Calculated properties

According to HSE06, InSbS(401̄) [C2/m] (outermost layer Sb, subsurface In, from the bulk band edges) has an E_vac − E_CBM of 3.94 eV. According to r2SCAN+rVV10 with HSE06 band edges, the In₂S₃(001)/ZnO(112̄0) heterojunction has a hole barrier from In₂S₃ into ZnO of 0.103 eV and an electron barrier from ZnO into In₂S₃ of -0.487 eV. According to r2SCAN, Sc8CP3Se4 [R-3m] has an unscreened Drude plasma energy of 3.71 eV, a smallest eigenvalue of the unscreened plasma frequency tensor of 3.03 eV, a lowest plasmon excitation energy of 18.33 eV, an absorptance averaged over the solar spectrum in the opaque limit of 62 %, a luminous transmittance T_lum for a 10 nm thin film of 45 % and a hyperbolic bandwidth of 0.15 eV. According to MACE-MPA-0 (machine-learned potential), ScY2AlO6 [C2/m] has a bulk elastic modulus of 164 GPa. At the r2SCAN level, Ca₂Zn₃Al [Cm] shows a DOS at the Fermi level of 0.38 per eV per atom. According to HSE06+D3(BJ), Bi₃InS₆ [Cm] has a theoretical largest gap near EF of 1.462 eV and a theoretical gap between the highest occupied and lowest unoccupied levels of 1.462 eV. According to r2SCAN+rVV10, LiTlZrBr₆ [P3̄1c] has a highest pure quadrupole resonance frequency of zirconium of 0.903 MHz, a Br-site Vzz of 13.7 ×10²¹ V/m², a ηQ(Br) of 0.31, a magnitude of the Br quadrupole coupling constant of 102 MHz and a highest pure quadrupole resonance frequency of bromine of 52.0 MHz. At the mBEEF level, Ir₂PtNi [P4/mmm] shows a volume per atom of 13.0 Å3/atom.